{"compound": "orthorhombic iron cobalt boride (FeCoB₂)", "space_group": "No. 31", "method": "PBE", "volume of the conventional unit cell (Z = 2) [Å³]": 62.95}
{"compound": "monoclinic rubidium gold oxide (Rb₄Au₂O)", "space_group": "No. 12", "method": "HSE06", "conventional cell volume (14 atoms) [Å³]": 487.1}
{"compound": "orthorhombic Rb-Al-In-Ga compound Rb₄AlInGa₄", "space_group": "No. 44", "method": "HSE06", "unit cell volume [Å³]": 635.9, "number of formula units Z": 2, "volume per atom [Å³]": 31.79}
{"compound": "cubic sodium calcium phosphide (NaCaP)", "space_group": "No. 216", "method": "PET-MAD-S 1.6 (machine-learned potential)", "cell volume [Å³]": 308.3, "number of atoms in the cell": 12}
{"compound": "orthorhombic platinum arsenide (Pt₃As₂)", "space_group": "No. 72", "method": "r2SCAN", "cell volume (Z = 4) [Å³]": 337.8, "volume per atom [Å³]": 16.89}
{"compound": "trigonal Pt₃MoSe₂Te₆", "space_group": "No. 156", "method": "r2SCAN+rVV10", "conventional cell volume [Å³]": 296.5, "number of atoms in the cell": 12, "volume per atom [Å³]": 24.71}
{"compound": "Zn4Sn3RuP16O48", "space_group": "P1", "method": "r2SCAN", "volume of the conventional unit cell (Z = 1) [Å³]": 936.0}
{"compound": "rhombohedral HfSSe", "space_group": "No. 160", "method": "PBE+D3(BJ)", "cell volume (hexagonal axes) [Å³]": 206.0, "number of atoms in the cell": 9}